* CrMn2Ni (Fm-3m, No. 225): MEAM (force field) lowest optical phonon frequency at Γ (imaginary shown as negative) 160.3 1/cm
* RbSrVBr6 (P-31c, No. 163): r²SCAN+U+rVV10 valence-band effective DOS at 300 K 6.6e+20 cm⁻³, energy separation to the next valence band of the same spin 0.00 eV, depth of the opposite-spin valence-band top below the VBM 0.43 eV
* M-fergusonite LuNbO4, 300 K: r²SCAN a-axis phonon thermal conductivity κ_ph 5.4 W/mK, b-axis lattice thermal conductivity 4.0 W/mK, c-axis phonon thermal conductivity k_ph 5.2 W/mK
* Ti2FeB6 (R-3m): DFT-LDA (remark: doubtful: it includes the strain energy of another functional's geometry) formation energy from the elements -0.7 eV atom⁻¹
* BaSrZnO3 (Cmcm, No. 63): r²SCAN (remark: elastically unstable) ρ 5.26 g/cm3
* Nb2Ni9Ag (P4/mmm, No. 123): r²SCAN Nb-4d N(E_F) per eV per Nb atom 0.22, Ni-3d N(E_F) per eV per Ni atom 0.23, Ag-4d N(E_F) per eV per Ag atom 0.13
* PaON (F-43m): r²SCAN electron density-of-states effective mass 6.6 m_e, effective conduction band density of states (300 K) 4.3e+20 cm⁻³, energy distance from the lowest conduction band to the next 0.59 eV, m_h* 1.4 m_e, hole DOS mass m_dh 7.5 m_e, valence-band effective DOS at 300 K 5.2e+20 cm⁻³
* ordered In0.4Ga0.6P (Imm2, No. 44): r²SCAN+D4 atomic volume 22 Å³/atom
* Mg14CrCu (P-6m2, No. 187): r²SCAN largest sphere-integrated spin magnetic moment 4.10 Bohr magnetons
* Sr(N3)2 (Fddd, No. 70): r²SCAN electron density-of-states effective mass 0.98 m_e, effective conduction band density of states (300 K) 2.4e+19 cm⁻³, energy distance from the lowest conduction band to the next 0.55 eV, m_h* 5.5 m_e, hole DOS mass m_dh 16 m_e, valence-band effective DOS at 300 K 1.6e+21 cm⁻³
* YAuZnIn (F-43m, No. 216): r²SCAN number of 4d electrons per yttrium atom in filled states 2.5, E_F-referenced center of mass of the occupied Y 4d partial DOS -2.98 eV, number of 5d electrons per gold atom in filled states 9.6, E_F-referenced center of mass of the occupied Au 5d partial DOS -5.32 eV, number of 3d electrons per zinc atom in filled states 10, E_F-referenced center of mass of the occupied Zn 3d partial DOS -7.95 eV
* Sr2NI (R-3m, No. 166): r²SCAN+rVV10 rms vibrational amplitude of strontium along a single axis at T = 298 K 0.093 Å, rms vibrational amplitude of nitrogen along a single axis at T = 298 K 0.101 Å, rms vibrational amplitude of iodine along a single axis at T = 298 K 0.103 Å
* Na3TlAt4 (Cmmm): r²SCAN+rVV10 shortest Na–At distance 3.26 Å, shortest Tl–At distance 3.47 Å
* Sr2GaSbSe5 (Cmc21): r²SCAN+rVV10 c_V(298 K) 0.284 J/g·K
* amorphous copper-lanthanum-titanium (64 at.% Cu, 23 at.% La and 13 at.% Ti): r²SCAN (remark: a learned potential made the glass) Kubo–Greenwood ρ_dc at 300 K 159 μΩ·cm
* CoAl (110) on top of CoGa (110): r²SCAN+rVV10 interface separation energy 4.63 J m-2, shortest nearest-neighbor distance across the interface 2.43 Å, work function difference (CoAl minus CoGa) -0.0229 eV
* Cs4IF3 (Pm-3m): DFT-LDA bulk modulus B 19 GPa
* K2NaIn3I6 (C2/m): r²SCAN+rVV10 theoretical E_g^dir 2.65 eV, theoretical E_gap with SO coupling 2.56 eV
* C22H14BrN3 (Cc): r²SCAN+rVV10 formation energy from the elements 0.1 eV atom⁻¹
* Mg3IrZn8 (R3m), 193Ir Mössbauer spectrum: r²SCAN Ir isomer shift relative to Ir metal -1.60 mm/s
* RbC8 (Fddd): r²SCAN modulus of rigidity (G) 73.3 GPa, Young modulus 178 GPa, Poisson's ratio 0.22, ρ 2.51 g/cm3, modulus of hydrostatic compression 43.4 GPa, A_U 64
* NiPt6Cu5 (P2/m): r²SCAN local magnetic moment on Ni 1.12 Bohr magnetons
* chalcopyrite ZnSiAs2: r²SCAN shortest Si–As distance 2.37 Å, shortest Zn–As distance 2.45 Å
* TiNb (Pmma, No. 51): r²SCAN atomic volume 18 Å³/atom